First-principles data

HSE06 with spin–orbit coupling gives valence-band holes in tetragonal AsBSi2 (I-42d) a S at carrier concentration 1e+18 cm⁻³ and T = 300 K of 440 uV/K, a S at carrier concentration 1e+19 cm⁻³ and T = 300 K of 258 uV/K, a S at carrier concentration 1e+20 cm⁻³ and T = 300 K of 119 uV/K and a S at carrier concentration 1e+21 cm⁻³ and T = 300 K of 41 uV/K.

HSE06 with spin–orbit coupling predicts that holes in AgCdInSe3 (Cm) has a (S²σ/τ)_max at T = 300 K of 11 ×10¹⁰ W/(m K² s), a (S²σ/τ)_max at T = 600 K of 21 ×10¹⁰ W/(m K² s) and a (S²σ/τ)_max at T = 900 K of 30 ×10¹⁰ W/(m K² s).

DFT-r2SCAN predicts that the (110) tetragonal BeGe2N4Zn surface (I-4) (terminated by N over BeGe, from the bulk band edges) has a surface IP of 6.62 eV.

r²SCAN+rVV10 gives amorphous Si0.5La0.39P0.11O1.86 (remark: a learned potential made the glass) a density of 4.17 g/cc.

DFT-r2SCAN gives ScZrAg (C2/m) an unscreened Drude ħω_p of 2.61 eV, a lowest of the three principal unscreened plasma energies of 2.50 eV, a lowest-energy plasmon of 11.77 eV, a localized surface plasmon resonance quality factor −ε1/ε2 at 633 nm of 0.21, a solar absorptance of an opaque sample of 39 % and a visible light transmittance of a 10 nm film of 22 %.

r²SCAN+rVV10 gives PrH2(110) on Ba2PbO4(001) a shortest distance across the interface of 2.10 Å and a dipole potential step across the interface of -0.38 eV.

DD-RSH-CAM gives N on O's site in SrZn2(AsO4)2 (P21/c) (site 4e at 0.28 0.63 0.0) a donor level (+1/0) above Ev of 3.15 eV, a donor level (+1/0) below Ec of 4.55 eV, an acceptor level (0/−1) above Ev of 5.00 eV and an acceptor level (0/−1) below Ec of 2.70 eV.

optB88-vdW predicts that rhombohedral In2SSe (R3m) (constrained to the Y2SeS lattice) has a mean density of states in a window of roughly ±0.2 eV centred on EF of 0.207 states/eV per atom and a ⟨vF⟩ of 5.191 10⁵ m/s.

DFT (LDA) predicts that a Se atom occupying a Sb lattice site in orthorhombic Al3GaN2Sb2 (Cmm2) (1 out of 8) has a mean density of states in a window of roughly ±0.4 eV centred on EF of 0.227 states/eV per atom.

DFT-r2SCAN gives rhombohedral potassium sodium barium bromide KNaBa2Br6 (R3) (+0.75% isotropic strain within the (0001) plane) a static dielectric constant ε0 of 5.9.

OFR2 predicts that C8H14O6Te2 (P-1) has a CBM effective mass of 1.76 mₑ.

HSE12s gives trigonal Hf2SeTe5Zr (P3m1) a mean density of states in a window of roughly ±0.2 eV centred on EF of 0.120 states/eV per atom.